Computed values

BeAg2SnS4 (No. 121)
functional: vdW-DF3-opt2
cell volume: 334.9 Å³
number of atoms in the cell: 16

AlAs (Pbam)
functional: r²SCAN+rVV10
unit cell volume (16 atoms): 370.4 Å³

Sn2SSe (No. 227)
functional: revPBE
unit cell volume (64 atoms): 1726 Å³

MnPdPtO6 (No. 149)
functional: r²SCAN+rVV10
unit cell volume (Z = 1): 99.56 Å³